Calculated properties

r²SCAN predicts that Hf3PdSb7 (space group Pnma) has an energy above the convex hull of 5 meV/atom, a cohesive energy of 4.20 eV atom⁻¹, a N(E_F) of 0.29 per eV per atom, a bare electronic specific heat coefficient γ of 7.5 mJ/(mol K²), a ρ of 9.73 g/cc and a formation enthalpy with spin-orbit coupling of -0.471 eV atom⁻¹.
r²SCAN predicts that Zr₂Ir₃Pt₃ (space group Pmmm) has an energy above the convex hull of 19 meV/atom, a cohesive energy of 7.17 eV atom⁻¹, a N(E_F) of 0.53 per eV per atom, a bare electronic specific heat coefficient γ of 9.92 mJ/(mol K²), a ρ of 17.66 g/cc and a formation enthalpy with spin-orbit coupling of -0.923 eV atom⁻¹.
r²SCAN gives Ti₂PdPt₉ (space group P4/mmm) an energy above the convex hull of 0.0 meV/atom, a cohesive energy of 6.05 eV atom⁻¹, a N(E_F) of 0.76 per eV per atom, a bare electronic specific heat coefficient γ of 21.6 mJ/(mol K²), a ρ of 17.96 g/cc and a formation enthalpy with spin-orbit coupling of -0.646 eV atom⁻¹.
r²SCAN gives TiCuIn₂ (space group P4/mmm) an energy above the convex hull of 59 meV/atom, a cohesive energy of 3.48 eV atom⁻¹, a N(E_F) of 0.41 per eV per atom, a bare electronic specific heat coefficient γ of 3.92 mJ/(mol K²) and a ρ of 7.96 g/cc.
r²SCAN gives Y₄ZnInO (space group Cmcm) an energy above the convex hull of 93 meV/atom, a cohesive energy of 4.47 eV atom⁻¹, a N(E_F) of 0.45 per eV per atom, a bare electronic specific heat coefficient γ of 7.42 mJ/(mol K²) and a ρ of 5.45 g/cc.
r²SCAN predicts that SrSc₄Ni₅ (space group P4/mmm) has an energy above the convex hull of 108 meV/atom, a cohesive energy of 4.43 eV atom⁻¹, a N(E_F) of 0.59 per eV per atom, a bare electronic specific heat coefficient γ of 14.0 mJ/(mol K²) and a ρ of 5.52 g/cc.
r²SCAN predicts that Sr₃Pd₇Au₂ (space group R3̄m) has an energy above the convex hull of 0.0 meV/atom, a cohesive energy of 4.02 eV atom⁻¹, a N(E_F) of 0.43 per eV per atom, a bare electronic specific heat coefficient γ of 12.1 mJ/(mol K²), a ρ of 9.75 g/cc and a formation enthalpy with spin-orbit coupling of -0.607 eV atom⁻¹.
r²SCAN gives SnVO₂ (space group R3̄m) an energy above the convex hull of 133 meV/atom, a cohesive energy of 5.29 eV atom⁻¹, a N(E_F) of 0.19 per eV per atom, a bare electronic specific heat coefficient γ of 1.84 mJ/(mol K²), a ρ of 6.19 g/cc and a formation enthalpy with spin-orbit coupling of -1.874 eV atom⁻¹.
r²SCAN+U predicts that BaEu₂CoO₅ (space group Immm) has an energy above the convex hull of 0.0 meV/atom, a N(E_F) of 0.44 per eV per atom, a bare electronic specific heat coefficient γ of 9.45 mJ/(mol K²) and a ρ of 7.46 g/cc.
r²SCAN gives SrPdAu₂ (space group R3̄m) an energy above the convex hull of 33 meV/atom, a cohesive energy of 3.82 eV atom⁻¹, a N(E_F) of 0.30 per eV per atom, a bare electronic specific heat coefficient γ of 2.84 mJ/(mol K²), a ρ of 11.61 g/cc and a formation enthalpy with spin-orbit coupling of -0.642 eV atom⁻¹.
r²SCAN predicts that La₃Pd₂CuAl₃ (space group P6̄2m) has an energy above the convex hull of 0.0 meV/atom, a cohesive energy of 4.55 eV atom⁻¹, a N(E_F) of 0.54 per eV per atom, a bare electronic specific heat coefficient γ of 11.52 mJ/(mol K²) and a ρ of 6.54 g/cc.
r²SCAN gives Zr3PdPt2In2Ga (space group Amm2) an energy above the convex hull of 1 meV/atom, a cohesive energy of 5.37 eV atom⁻¹, a N(E_F) of 0.26 per eV per atom, a bare electronic specific heat coefficient γ of 5.49 mJ/(mol K²), a ρ of 10.47 g/cc and a formation enthalpy with spin-orbit coupling of -0.903 eV atom⁻¹.
r²SCAN gives Sr₂Cu₄ZnSi₃ (space group P4̄m2) an energy above the convex hull of 55 meV/atom, a cohesive energy of 3.77 eV atom⁻¹, a N(E_F) of 0.43 per eV per atom, a bare electronic specific heat coefficient γ of 10.0 mJ/(mol K²) and a ρ of 5.51 g/cc.
r²SCAN predicts that AgAu₂In₂ (space group P4/mbm) has an energy above the convex hull of 102 meV/atom, a cohesive energy of 3.03 eV atom⁻¹, a N(E_F) of 0.30 per eV per atom, a bare electronic specific heat coefficient γ of 3.60 mJ/(mol K²), a ρ of 11.76 g/cc and a formation enthalpy with spin-orbit coupling of -0.129 eV atom⁻¹.
r²SCAN predicts that Hf₃VP₄ (space group P3m1) has an energy above the convex hull of 35 meV/atom, a cohesive energy of 5.93 eV atom⁻¹, a N(E_F) of 0.26 per eV per atom, a bare electronic specific heat coefficient γ of 4.96 mJ/(mol K²), a ρ of 8.56 g/cc and a formation enthalpy with spin-orbit coupling of -1.270 eV atom⁻¹.
r²SCAN gives Hf₂TiPd₃ (space group Cmmm) an energy above the convex hull of 85 meV/atom, a cohesive energy of 5.53 eV atom⁻¹, a N(E_F) of 0.73 per eV per atom, a bare electronic specific heat coefficient γ of 10.32 mJ/(mol K²), a ρ of 11.4 g/cc and a formation enthalpy with spin-orbit coupling of -0.581 eV atom⁻¹.
r²SCAN+rVV10 gives K₃Ce₃CdS₈ (space group C2/m) an energy above the convex hull of 84 meV/atom, a cohesive energy of 4.54 eV atom⁻¹, a N(E_F) of 0.90 per eV per atom, a bare electronic specific heat coefficient γ of 31.9 mJ/(mol K²) and a ρ of 3.54 g/cc.
r²SCAN predicts that Ba₄In₂F (space group I4/mmm) has an energy above the convex hull of 78 meV/atom, a cohesive energy of 3.16 eV atom⁻¹, a N(E_F) of 0.50 per eV per atom, a bare electronic specific heat coefficient γ of 8.33 mJ/(mol K²) and a ρ of 4.78 g/cc.
r²SCAN gives WMnNi₁₄ (space group P4/mmm) an energy above the convex hull of 41 meV/atom, a cohesive energy of 4.80 eV atom⁻¹, a N(E_F) of 1.12 per eV per atom, a bare electronic specific heat coefficient γ of 42.1 mJ/(mol K²), a ρ of 10.01 g/cc and a formation enthalpy with spin-orbit coupling of -0.028 eV atom⁻¹.
r²SCAN gives RhIrSn4 (space group P4/mmm) an energy above the convex hull of 3 meV/atom, a cohesive energy of 4.62 eV atom⁻¹, a N(E_F) of 0.33 per eV per atom, a bare electronic specific heat coefficient γ of 4.62 mJ/(mol K²), a ρ of 9.96 g/cc and a formation enthalpy with spin-orbit coupling of -0.339 eV atom⁻¹.
r²SCAN predicts that Y₃Pd₂Ga₄ (space group C2/m) has an energy above the convex hull of 89 meV/atom, a cohesive energy of 4.34 eV atom⁻¹, a N(E_F) of 0.49 per eV per atom, a bare electronic specific heat coefficient γ of 10.35 mJ/(mol K²) and a ρ of 6.87 g/cc.
r²SCAN predicts that CuRhO₃ (space group Cmmm) has an energy above the convex hull of 46 meV/atom, a cohesive energy of 4.41 eV atom⁻¹, a N(E_F) of 0.60 per eV per atom, a bare electronic specific heat coefficient γ of 7.05 mJ/(mol K²) and a ρ of 6.87 g/cc.
r²SCAN gives Er₇Au₂Te₂ (space group C2/m) an energy above the convex hull of 0.0 meV/atom, a N(E_F) of 0.55 per eV per atom, a bare electronic specific heat coefficient γ of 14.3 mJ/(mol K²), a ρ of 10.24 g/cc, a M_tot (excl. 4f) of 1 μB per formula unit and a formation enthalpy with spin-orbit coupling of -0.966 eV atom⁻¹.
r²SCAN+rVV10 gives Sr₃Zn₂Bi₄ (space group C2/m) an energy above the convex hull of 25 meV/atom, a cohesive energy of 2.86 eV atom⁻¹, a N(E_F) of 0.17 per eV per atom, a bare electronic specific heat coefficient γ of 3.69 mJ/(mol K²), a ρ of 7.26 g/cc and a formation enthalpy with spin-orbit coupling of -0.696 eV atom⁻¹.